Compound, Space group, Functional, Unit cell volume (20 atoms) [Å³]
hexagonal Fe3In5O12, "P-6m2, no. 187", DFT-r2SCAN, 243.6